Simulation summary

At the r2SCAN level, Hf5In3P in P63/mcm shows a bare conduction-electron plasma energy E_p of 2.92 eV, a minimum unscreened plasma energy over polarizations of 2.14 eV, a position of the lowest plasmon resonance of 14.52 eV, a solar energy absorption of an opaque layer of 47 %, a VLT (10 nm film) of 25 % and a spectral width of the indefinite-permittivity range of 0.00 eV. According to r2SCAN, hexagonal Ni3Ba in P6_3/mmc has a bare conduction-electron plasma energy E_p of 4.27 eV, a minimum unscreened plasma energy over polarizations of 1.28 eV, a position of the lowest plasmon resonance of 6.89 eV, a Q_LSP (−ε′/ε″) at 633 nm of 0.01, a solar energy absorption of an opaque layer of 42 % and a VLT (10 nm film) of 32 %. According to r2SCAN, orthorhombic ordered Ba1.5Sr1.5Au2 in Amm2 has a bare conduction-electron plasma energy E_p of 2.20 eV, a minimum unscreened plasma energy over polarizations of 1.98 eV, a position of the lowest plasmon resonance of 3.13 eV, an energy width of the transparent range above the plasmon of 0.00 eV, a Q_LSP (−ε′/ε″) at 633 nm of 0.79 and a solar energy absorption of an opaque layer of 37 %. According to r2SCAN, AgZn2Al3 in Cmc21 has a bare conduction-electron plasma energy E_p of 5.66 eV, a minimum unscreened plasma energy over polarizations of 4.34 eV, a position of the lowest plasmon resonance of 12.73 eV, a Q_LSP (−ε′/ε″) at 633 nm of 0.32, a solar energy absorption of an opaque layer of 27 % and a VLT (10 nm film) of 8 %. According to r2SCAN+rVV10, MgIn4Bi2 in Cmmm has a bare conduction-electron plasma energy E_p of 7.23 eV, a minimum unscreened plasma energy over polarizations of 6.86 eV, a position of the lowest plasmon resonance of 11.14 eV, a Q_LSP (−ε′/ε″) at 633 nm of 1.1, a solar energy absorption of an opaque layer of 21 % and a VLT (10 nm film) of 21 %. According to r2SCAN, orthorhombic ZnTi in Pmma has a bare conduction-electron plasma energy E_p of 3.44 eV, a minimum unscreened plasma energy over polarizations of 2.81 eV, a position of the lowest plasmon resonance of 14.57 eV, a solar energy absorption of an opaque layer of 45 %, a VLT (10 nm film) of 19 % and a spectral width of the indefinite-permittivity range of 0.00 eV. According to r2SCAN, tetragonal AuVTi in P4/nmm has a bare conduction-electron plasma energy E_p of 1.95 eV, a position of the lowest plasmon resonance of 12.78 eV, a solar energy absorption of an opaque layer of 46 %, a VLT (10 nm film) of 17 %, a spectral width of the indefinite-permittivity range of 0.00 eV and an average interband contribution to Im(ε) in the 800–2500 nm range of 28. According to r2SCAN, orthorhombic ordered Sr0.5Ca0.5Ag in Amm2 has a bare conduction-electron plasma energy E_p of 4.52 eV, a minimum unscreened plasma energy over polarizations of 3.98 eV, a position of the lowest plasmon resonance of 4.40 eV, an energy width of the transparent range above the plasmon of 0.00 eV, a Q_LSP (−ε′/ε″) at 633 nm of 1.0 and a solar energy absorption of an opaque layer of 32 %. At the r2SCAN level, LaMgPd in Pmma shows a bare conduction-electron plasma energy E_p of 2.69 eV, a minimum unscreened plasma energy over polarizations of 2.39 eV, a position of the lowest plasmon resonance of 10.71 eV, a Q_LSP (−ε′/ε″) at 633 nm of 0.47, a solar energy absorption of an opaque layer of 39 % and a VLT (10 nm film) of 34 %. According to r2SCAN, monoclinic Zn4PtRh in C2/m has a bare conduction-electron plasma energy E_p of 6.74 eV, a minimum unscreened plasma energy over polarizations of 5.15 eV, a position of the lowest plasmon resonance of 15.38 eV, a Q_LSP (−ε′/ε″) at 633 nm of 0.30, a solar energy absorption of an opaque layer of 36 % and a VLT (10 nm film) of 30 %. According to r2SCAN, tetragonal InZn2Sc in P4/mmm has a bare conduction-electron plasma energy E_p of 6.16 eV, a minimum unscreened plasma energy over polarizations of 5.90 eV, a position of the lowest plasmon resonance of 12.83 eV, a Q_LSP (−ε′/ε″) at 633 nm of 0.06, a solar energy absorption of an opaque layer of 38 % and a VLT (10 nm film) of 24 %. At the r2SCAN level, CaPtSi3 in I4mm shows a bare conduction-electron plasma energy E_p of 4.82 eV, a minimum unscreened plasma energy over polarizations of 4.28 eV, a position of the lowest plasmon resonance of 16.84 eV, a Q_LSP (−ε′/ε″) at 633 nm of 0.19, a solar energy absorption of an opaque layer of 42 % and a VLT (10 nm film) of 34 %. At the r2SCAN level, MgAu2 in Cmcm shows a bare conduction-electron plasma energy E_p of 7.78 eV, a minimum unscreened plasma energy over polarizations of 7.64 eV, a Q_LSP (−ε′/ε″) at 633 nm of 2.5, a solar energy absorption of an opaque layer of 20 %, a VLT (10 nm film) of 43 % and a spectral width of the indefinite-permittivity range of 0.00 eV. At the r2SCAN level, La2MgPt4Zn3 in P-4m2 shows a bare conduction-electron plasma energy E_p of 4.38 eV, a minimum unscreened plasma energy over polarizations of 4.32 eV, a position of the lowest plasmon resonance of 10.78 eV, a Q_LSP (−ε′/ε″) at 633 nm of 0.40, a solar energy absorption of an opaque layer of 38 % and a VLT (10 nm film) of 34 %. According to r2SCAN, tetragonal Ga3MnLa in I-4m2 has a bare conduction-electron plasma energy E_p of 3.63 eV, a minimum unscreened plasma energy over polarizations of 3.50 eV, a position of the lowest plasmon resonance of 13.73 eV, a solar energy absorption of an opaque layer of 45 %, a VLT (10 nm film) of 21 % and a spectral width of the indefinite-permittivity range of 0.00 eV. At the r2SCAN level, tetragonal SnRhRuNb in I-4m2 shows a bare conduction-electron plasma energy E_p of 2.73 eV, a minimum unscreened plasma energy over polarizations of 2.03 eV, a position of the lowest plasmon resonance of 20.92 eV, a solar energy absorption of an opaque layer of 45 %, a VLT (10 nm film) of 14 % and a spectral width of the indefinite-permittivity range of 0.00 eV.